{"compound": "CaMg(AsO4)F", "space_group": "C2/c", "method": "r2SCAN", "ν of the strongest IR band [1/cm]": 799, "intensity of the strongest IR band [km/mol]": 538, "summed IR intensity ΣI_IR [km/mol]": 3806, "highest polar longitudinal optical phonon frequency [1/cm]": 893}
{"compound": "Ga2SnSi3O11", "space_group": "P1", "method": "r2SCAN+D3(BJ)", "E_f [eV per atom]": -2.4}
{"compound": "Sr2NF", "space_group": "R-3m", "method": "r2SCAN", "atomic volume [Å³ per atom]": 19}
{"compound": "Rb3Pm2TmSe6", "space_group": "C2/m", "method": "r2SCAN+rVV10", "remark": "4f levels left out", "distance to the convex hull [meV/atom]": 4, "density ρ [g/cm^3]": 5.33}
{"compound": "BaAgSF", "space_group": "P4/nmm", "method": "r2SCAN", "electron effective mass mn* (density of states) [m_0]": 0.43, "conduction-band effective DOS at room temperature [per cm³]": 7.1e+18, "energy separation between the two lowest conduction bands [eV]": 1.26, "mh [m_0]": 1.2, "valence-band density-of-states effective mass [m_0]": 3.5, "NV (300 K) [per cm³]": 1.6e+20}
{"compound": "Hg2Cd3Se4Te", "space_group": "Imm2", "system": "-1% biaxial strain in the (100) plane", "method": "PBEsol", "strain-induced change in total energy [meV/atom]": 1.518, "average in-plane stress (tensile positive) [GPa]": -0.740}
{"compound": "CsTlPdF6", "space_group": "Imma", "method": "HSE06", "calculated band-gap energy [eV]": 0.0}
{"compound": "Zr2ZnN", "space_group": "Cmcm", "method": "N12", "atomic volume [Å³ per atom]": 15}
{"compound": "amorphous Ge32Si14As11Se43", "method": "a learned potential", "density ρ [g/cm^3]": 4.194, "number density n [atoms/nm³]": 36.406, "⟨CN⟩": 3.031}
{"compound": "Ge5Si11", "space_group": "Cm", "system": "germanium vacancy (V_Ge), site 2a at 0.87 0 0.06, in the growth that favours it most", "method": "r2SCAN with HSE06 band edges", "defect formation energy at the valence band maximum (q = +2) [eV]": 4.00, "defect formation energy at the valence band maximum (q = +1) [eV]": 3.49, "defect formation energy at the valence band maximum (q = 0) [eV]": 3.24, "defect formation energy at the valence band maximum (q = -1) [eV]": 3.80, "defect formation energy at the valence band maximum (q = -2) [eV]": 4.73, "defect formation energy at the valence band maximum (q = -3) [eV]": 6.20}
{"compound": "C13H16N4O3", "space_group": "P-1", "method": "r2SCAN+rVV10", "shear modulus μ [GPa]": 6.2, "tensile modulus [GPa]": 16.6, "lateral contraction ratio ν": 0.33, "density ρ [g/cm^3]": 1.44, "bulk modulus −V(∂P/∂V) [GPa]": 14.9, "Ranganathan–Ostoja-Starzewski anisotropy index": 7.3}
{"compound": "C22H24N2O6S", "space_group": "P1", "method": "HSE06", "calculated band-gap energy [eV]": 3.3}
{"compound": "Al2PNbO8", "space_group": "Cmmm", "method": "SevenNet-l3i5 (machine-learned potential)", "shear modulus (VRH average) [GPa]": 130.0, "VRH Young's modulus [GPa]": 322.0, "isotropic Poisson ratio (VRH)": 0.239, "longitudinal wave velocity of the polycrystalline aggregate [km/s]": 9.184, "isotropic aggregate VS [km/s]": 5.380, "elastic Debye temperature θD [K]": 840.8}
{"compound": "Cu3GeO2(PO4)2", "space_group": "P21/m", "method": "r2SCAN and HSE06", "ν of the strongest IR band [1/cm]": 1040, "intensity of the strongest IR band [km/mol]": 2325, "summed IR intensity ΣI_IR [km/mol]": 11380, "highest polar longitudinal optical phonon frequency [1/cm]": 1170}
{"compound": "LaNiPtAl2", "space_group": "P4/nmm", "method": "r2SCAN", "hyperbolic spectral bandwidth Δ(ħω) [eV]": 0.00, "mean ε2 over 800–2500 nm (interband only, no Drude term)": 38}
{"compound": "Sr2NiTiO6", "space_group": "Fm-3m", "method": "r2SCAN+U", "shear modulus μ [GPa]": 118, "tensile modulus [GPa]": 292, "lateral contraction ratio ν": 0.24, "density ρ [g/cm^3]": 5.62, "bulk modulus −V(∂P/∂V) [GPa]": 185, "Ranganathan–Ostoja-Starzewski anisotropy index": 0.02}
{"compound": "amorphous B53Mg31Si16 oxynitride with 17% N", "method": "r2SCAN+rVV10", "remark": "a learned potential made the glass", "density ρ [g/cm^3]": 2.388, "tensile modulus [GPa]": 70.325, "average cation CN": 3.765, "bond length (mean) [angstrom]": 1.702, "E_form [eV per atom]": -2.410}
{"compound": "Zr3O2", "space_group": "R-3c", "method": "r2SCAN with the coupling to phonons", "Sommerfeld coefficient γ (r2SCAN, SOC-corrected where applicable) [mJ/(mol K²)]": 2.16}
{"compound": "C9H4MnN2O4", "space_group": "P21/c", "method": "r2SCAN+rVV10", "distance to the convex hull [meV/atom]": 172, "energy of cohesion [eV per atom]": 5.66, "density ρ [g/cm^3]": 2.17}
{"compound": "YMoN3", "space_group": "P21/m", "method": "r2SCAN", "highest polar longitudinal optical phonon frequency [1/cm]": 998}
{"compound": "SrCaMg4", "space_group": "F-43m", "method": "r2SCAN", "principal component of the electric field gradient at the strontium site [×10²¹ V/m²]": 0.00, "principal component of the electric field gradient at the calcium site [×10²¹ V/m²]": 0.00, "principal component of the electric field gradient at the magnesium site [×10²¹ V/m²]": -0.09, "Mg quadrupolar asymmetry parameter ηQ": 0.00, "abs(CQ) for Mg [MHz]": 0.448, "highest-frequency Mg NQR line [MHz]": 0.134}
{"compound": "C12H9InO6", "space_group": "Pmc21", "method": "r2SCAN+rVV10", "valence-band density-of-states effective mass [m_0]": 2.7, "NV (300 K) [per cm³]": 1.1e+20, "energy separation ΔE to the next valence band [eV]": 0.80}
{"compound": "monolayer InSe on VS2", "method": "r2SCAN+rVV10", "unrelaxed work of adhesion [J m⁻²]": 0.258, "interface distance d [angstrom]": 3.316, "work function Φ of the contact [eV]": 5.677, "shift of the vacuum level caused by the 2D overlayer [eV]": -0.258}
{"compound": "orthorhombic LiTiO(PO4)", "method": "r2SCAN", "distance to the convex hull [meV/atom]": 0.0, "energy of cohesion [eV per atom]": 5.82, "density ρ [g/cm^3]": 3.23}